First-principles data

formula & symmetry & system & theory & remark & result \\
\hline
Sr4P2Te & Fd-3m & - & r2SCAN+rVV10 & - & K$_{0}$ 33 GPa \\
As$_{2}$BaNiRu & I$\bar{4}$m2 & - & r²SCAN & - & (V$_{xx}$ − V$_{yy}$)/V$_{zz}$ at the Ru site 0.00; abs(C$_{Q}$) for Ru 16.7 MHz; highest-frequency Ru NQR line 5.02 MHz; EFG V$_{zz}$ (As) 3.95 ×10²¹ V/m²; (V$_{xx}$ − V$_{yy}$)/V$_{zz}$ at the As site 0.22; abs(C$_{Q}$) for As 29.7 MHz \\
AlInS$_{2}$Se & P6$_{1}$ & - & HSE06 & - & magnetization M 0.00 Bohr magnetons per atom \\
B$_{12}$CsN$_{15}$ & P1 & - & r²SCAN & - & average volume per atom 11.8 Å3/atom \\
BaCaGe & Pnma & - & r²SCAN & - & ΔH$_{f}$ -0.72 eV per atom \\
Pm-3m NiAl(111) on P4/mmm K2PdCl4(100) & - & - & r2SCAN+rVV10 & - & minimum interfacial distance 2.19 angstrom; interfacial dipole 1.10 eV \\
LaNiZn$_{2}$ & R3m & - & r²SCAN & - & number of electrons in occupied 3d states per Zn atom 9.9; centroid of the occupied Zn 3d PDOS (E$_{F}$ = 0) -7.38 eV \\
Au2SbS2 & C2/m & - & r2SCAN+rVV10 & - & number of electrons in occupied 3p states per S atom 4.6; occupied S 3p band center relative to the valence band maximum -3.44 eV \\
CoRuZr$_{2}$ & Fm$\bar{3}$m & - & r²SCAN & - & real relative permittivity (n² − k²) at 633 nm 9.3; dielectric loss factor ε″ at 633 nm wavelength 18 \\
Cu$_{2}$NiO$_{5}$Si (1 1 $\bar{1}$) & C2/m & Cu-terminated, with O beneath and, on the other side, Cu-terminated, with Cu and O beneath & r2SCAN+U & - & avg. surface energy γ$_{s}$ 1.21 J/m²; unoccupied surface-state position below the conduction band edge 0.38 eV; mean direction-averaged surface stress (tensile positive) 0.0 N/m \\
ZnCo2MnO4 & Amm2 & - & r2SCAN+U & - & magnetization M 0.00 Bohr magnetons per atom \\
NiV$_{7}$ & Im$\bar{3}$m & - & r²SCAN & - & magnetization M 0.00 Bohr magnetons per atom \\
Y$_{2}$MnIr$_{3}$ & R$\bar{3}$m, No. 166 & - & r²SCAN & - & DOS at E$_{F}$ 0.52 per eV per atom \\
LiO$_{4}$RbW & Cc & - & r²SCAN & - & conduction-band effective mass 0.71 m_e \\
Li2MgAs2 & R-3m & - & r2SCAN+rVV10 & - & magnetization M 0.00 Bohr magnetons per atom \\
HfNb$_{3}$O$_{6}$ & R$\bar{3}$ & at 300 K & r²SCAN & - & wavenumber below which vibrational modes carry 50% of the heat current 49 cm⁻¹; wavenumber below which vibrational modes carry 90% of the heat current 102 cm⁻¹ \\
Hf$_{11}$NiO$_{24}$ & P1 & - & r²SCAN & - & ΔH$_{f}$ -3.52 eV per atom \\
Ti3AsN & Cmcm & - & r²SCAN & - & CIELAB lightness L* 78; CIELAB a* 1; CIE b* 6; C* (CIELAB color) 6 \\
barium calcium tungstate & I4/m & O vacancy (V$_{\mathrm{O}}$), site 4e at 0 0 0.27, in the growth that favours it most & r2SCAN with HSE06 band edges & further charges may be stable & E$_{form}$ (E$_{F}$ at midgap) -1.42 eV \\
Y3In & Pm-3m & - & r²SCAN & - & unscreened Drude plasma frequency ħω_p 2.73 eV; ħω of the lowest plasmon 12.58 eV; −ε$_{1}$/ε$_{2}$ at 633 nm 0.64; absorptance averaged over the solar spectrum in the opaque limit 43 %; fraction of daylight transmitted by a 10-nm-thick film 38 %; average interband dielectric loss factor ε″ over the 800–2500 nm band 35 \\
Pb(100)/Pd$_{2}$B(010) stack & - & - & r2SCAN+rVV10 & - & work of separation 1.85 J/m²; minimum interfacial distance 2.68 angstrom; contact potential difference Φ(Pb) − Φ(Pd$_{2}$B) -0.79 eV \\
anilite (Cu$_{7}$S$_{4}$) & - & - & r²SCAN & - & plasma frequency ω$_{p}$ 1.82 eV; root mean square (RMS) electron velocity on the Fermi surface 2.22 ×10⁵ m/s; resistivity–mean free path product (ρλ) 35.3 ×10⁻¹⁶ Ω m²; minimum plasma energy ħω_p 1.09 eV; largest principal plasma frequency 2.62 eV; electrical resistivity times electron mean free path (ρ·λ) for transport along the best axis 17.5 ×10⁻¹⁶ Ω m² \\
olivine-type CaGaO$_{4}$Y & Pnma & - & r²SCAN & - & Ca RMS displacement per axis at 298 K 0.079 angstrom; Y RMS displacement per axis at 298 K 0.067 angstrom; Ga RMS displacement per axis at 298 K 0.070 angstrom; O RMS displacement per axis at 298 K 0.080 angstrom \\
CuNiF2 & R-3m & - & r2SCAN+U+rVV10 & - & interband ε$_{2}$ at 0.5 eV 0.01; interband ε$_{2}$ at 0.75 eV 1.0; interband ε$_{2}$ at 1 eV 2.8; interband ε$_{2}$ at 1.25 eV 2.9; interband ε$_{2}$ at 1.5 eV 2.9; interband ε$_{2}$ at 2 eV 3.2 \\
HgO$_{6}$Pd$_{2}$Pt & Cmmm & - & r²SCAN & - & average volume per atom 11.8 Å3/atom \\
Hf2TiN2 & R-3m & - & HSE03+SOC & doubtful: the average over energy may be far from the value at the Fermi level itself, and can even change the other way & DOS near E$_{F}$ (about ±0.2 eV) 0.301 states/eV per atom \\
NbPt3Se6Te2 & P3m1 & - & rev-vdW-DF2 & - & average volume per atom 22.5 Å3/atom \\
Ge$_{4}$Se$_{4}$SnTe & R3m & -1.5% biaxial strain in the (0001) plane & r²SCAN & - & lowest optical phonon frequency at Γ (imaginary shown as negative) 31.56 cm⁻¹ \\
O_i at the TiSi(001)/Si(111) interface & - & 1.95×10¹⁴ per cm² & HSE06 & this method puts another site lower; an idealized interface; the same calculation in r2SCAN failed its lab check & barrier height for electrons (Φ$_{B}$,n) 0.29 eV; hole Schottky barrier height 0.86 eV \\
PdY$_{4}$ & I$\bar{4}$2d & - & r²SCAN & - & EFG V$_{zz}$ (Pd) -21.4 ×10²¹ V/m²; (V$_{xx}$ − V$_{yy}$)/V$_{zz}$ at the Pd site 0.00; abs(C$_{Q}$) for Pd 341 MHz; highest-frequency Pd NQR line 102 MHz \\
P-1 HfZrO4(110) [baddeleyite (110)] on P-1 CaGe2O5(10-1) & - & - & r2SCAN+rVV10 with HSE06 band edges & - & valence band offset (HfZrO$_{4}$ relative to CaGe$_{2}$O$_{5}$) -0.55 eV; conduction band offset (HfZrO$_{4}$ relative to CaGe$_{2}$O$_{5}$) 0.15 eV \\
AgMgRu$_{2}$Y$_{4}$ & R$\bar{3}$m & recoil-free γ-ray resonance absorption by ruthenium-99 & r²SCAN & - & Ru IS vs. Ru metal 0.00 mm/s; nuclear quadrupole coupling constant of ruthenium -0.01 mm/s; EFG V$_{zz}$ (Ru) -0.128 ×10²¹ V/m²; (V$_{xx}$ − V$_{yy}$)/V$_{zz}$ at the Ru site 0.00 \\